Computed values

Formula  Symmetry  Method  Result
VMoSi3Ge  No. 8  HSE06 hybrid DFT  unit cell volume (12 atoms) 159.4 Å³
PdAs2O6  No. 162  GGA-PBEsol  unit cell volume 95.90 Å³; number of formula units Z 1
NbAlC  No. 129  r2SCAN+SOC  unit cell volume 78.34 Å³; number of atoms in the cell 6
Ba2V2AgO6  No. 139  PBE+U  unit cell volume 365.2 Å³; number of formula units Z 2; volume per atom 16.60 Å³
GeSi5  No. 119  Tersoff (force field)  unit cell volume 245.2 Å³; number of formula units Z 2
Rh2PtZn3  No. 164  r2SCAN meta-GGA  unit cell volume 162.1 Å³; number of atoms in the cell 12
Sn3SiGe4  No. 215  HSE06 hybrid DFT  unit cell volume (8 atoms) 213.6 Å³
MgZnO2  No. 65  rigid-ion Morse (force field)  unit cell volume (16 atoms) 198.1 Å³
GeSi3  P2/m  GGA-PBE  unit cell volume 170.2 Å³; number of atoms in the cell 8
YbSiN2  No. 14  r2SCAN meta-GGA  unit cell volume (16 atoms) 200.3 Å³
Mn2AlGe  I4mm  optPBE-vdW  unit cell volume (Z = 2) 109.8 Å³
Ba5Nb4O15  P-3m1  r2SCAN+D4  unit cell volume (24 atoms) 343.2 Å³; volume per atom 14.30 Å³
KBa14GdSc16O40  Pm  r2SCAN meta-GGA  unit cell volume 1114 Å³; number of formula units Z 1
ZrAu4  Pnma  GGA-PBE  unit cell volume (20 atoms) 368.5 Å³
NaCa2PO  No. 123  GGA-PBEsol  unit cell volume (Z = 1) 92.56 Å³
DyCu2Sn2  No. 139  PET-OMat-S (machine-learned potential)  unit cell volume 206.8 Å³; number of formula units Z 2
BeHg4SSe4  No. 160  r2SCAN meta-GGA  unit cell volume (hexagonal axes) 787.6 Å³; number of formula units Z 3
V2GaS4  No. 141  PET-OMat-S (machine-learned potential)  unit cell volume (28 atoms) 519.8 Å³
GaSnSbSe5  No. 11  r2SCAN+rVV10  unit cell volume 851.2 Å³; number of formula units Z 4
FePd13  No. 12  r2SCAN meta-GGA  unit cell volume (Z = 2) 426.2 Å³
Fe2PtPd  No. 123  MACE-MPA-0 (machine-learned potential)  unit cell volume 56.22 Å³; number of formula units Z 1
Sc5Mo2  No. 139  r2SCAN meta-GGA  unit cell volume 306.7 Å³; number of atoms in the cell 14
PbGe  No. 119  GGA-PBE  unit cell volume 105.6 Å³; number of atoms in the cell 4
CsNaS  No. 131  DFT-LDA  unit cell volume 203.4 Å³; number of formula units Z 2